compound	symmetry	functional	result
AlAu2Ti	Fm-3m	DFT-LDA	unit cell volume 254.2 Å³; number of formula units Z 4
NiNbTiSi3	Amm2	BEEF-vdW	unit cell volume (Z = 2) 170.3 Å³
HfZrVSe6	R3	r²SCAN+D3(BJ)	unit cell volume (hexagonal axes, 27 atoms) 632.9 Å³
Y4PAsSb2	P2/m	GGA-PBEsol	unit cell volume (8 atoms) 204.7 Å³